Computed values

| compound | symmetry | system | functional | remark | result |
|---|---|---|---|---|---|
| Chevrel-phase HgMo6S8 | - | - | r²SCAN | - | 5d-projected local density of states at the Fermi level per eV per mercury atom 0.019; 4d-projected local density of states at the Fermi level per eV per molybdenum atom 0.93; 3p-projected local density of states at the Fermi level per eV per sulfur atom 0.28 |
| monoclinic CdGeAsP | No. 9 | indium substituting for cadmium (In_{Cd}), at the allowed chemical potentials that minimize its formation energy | r²SCAN with HSE06 band edges | further charges may be stable | formation energy at the VBM for charge state +1 -0.29 eV; formation energy at the VBM for charge state 0 0.73 eV |
| orthorhombic Gd3InO6 | No. 36 | - | r²SCAN | - | electron effective mass along c 0.43 mₑ; electron mass parallel to the b-axis 0.54 mₑ; a-axis electron effective mass 0.56 mₑ |
| cubic BaRuBe12 | No. 226 | - | r²SCAN | - | density ρ 3.53 g/cm3; decomposition energy (negative if stable) 270 meV/atom; E_coh per atom 3.72 eV atom⁻¹; total DOS at the Fermi energy 0.35 per eV per atom |
| tetragonal Ta3Te2 | No. 139 | gap: HSE06 | Meep, on r²SCAN+rVV10 | - | mask's best-focus shift between two pitches 8.9 nm; dense-line contrast of the mask 92.2 % |
| tetragonal Sc3Cu2Ga | No. 123 | - | r²SCAN | - | unsigned quadrupole coupling constant (QCC) of Ga 13.9 MHz; Ga NQR frequency ν_NQR (highest line) 6.96 MHz |
| triclinic CdSc2SeTe3 | No. 1 | - | PBEsol | - | minimum optical phonon frequency ω_min at the Γ point (imaginary modes negative) 35.60 cm-1; ε∞ (isotropic average) 7.770; directionally averaged long-wavelength refractive index 2.787 |
| alpha-Sr2Cu(BO3)2 | - | (1 0 -1) facet, outermost layer O (out of BO), subsurface Sr, B (out of BO) and O, from the bulk band edges | HSE06 | - | surface ionization energy 5.56 eV |